Compound  Space group  System  Functional  Remark  Result
ZrBe2H  P-6m2, hexagonal  -  r²SCAN  -  cell volume per atom 10.2 A^3/atom
CuSe  F-43m, cubic  -  phonons alone in r²SCAN, at 300 K  -  r2SCAN electron mean free path at 300 K 5.2 nm
WMo  P4/nmm, tetragonal  -  PET-OMAD-S (machine-learned potential)  -  C44 99.19 GPa; VRH Poisson's ratio 0.329; speed of sound (longitudinal, polycrystalline) 5.304 km s⁻¹; polycrystalline transverse sound velocity 2.675 km s⁻¹; Debye temperature Θ_D from the average sound velocity 358.0 K
RbCoCl4  I4_1/a, tetragonal  -  r²SCAN+U  -  crystallographic density D_x 2.56 g/cc; formation energy ΔE_cp relative to the most competing phases 62 meV atom⁻¹
SiPNCl6  C2/m  -  r²SCAN+D4  -  crystallographic density D_x 2.06 g/cc; formation energy ΔE_cp relative to the most competing phases 116 meV atom⁻¹
Ga3Al5As8  P3m1, trigonal  (11-20)-plane biaxial strain: -2.4%  DFT-LDA  -  directional harmonic mean hole mass ⟨1/m_h*⟩⁻¹ 0.226 m0; strain energy 12.55 meV atom⁻¹; average in-plane stress (tensile positive) -3.782 GPa
Li3VS4  P-43m  -  r²SCAN  without LO-TO splitting  highest-frequency Γ mode without LO–TO splitting 528 cm-1
Pd3Pt3Cu2Zn4  P4/mmm, tetragonal  -  r²SCAN  -  ΔH_f -0.48 eV atom⁻¹
YRh2Si2  I4/mmm, tetragonal  -  PBEsol, at 300 K with vibrations  -  mean atomic volume at T = 300 K from the PBEsol functional with lattice vibrations 16.11 A^3/atom
KNbMoO6  Cm, monoclinic  -  r²SCAN  -  crystallographic density D_x 3.86 g/cc; formation energy ΔE_cp relative to the most competing phases 43 meV atom⁻¹; cohesive energy 5.79 eV atom⁻¹
Ga2AlN3  Imm2, orthorhombic  -  GGA-PBEsol  -  cell volume per atom 11.1 A^3/atom
Hf3ZrN4  Pm-3m, cubic  -  r²SCAN  -  bulk resistivity at room temperature 15.4 μΩ-cm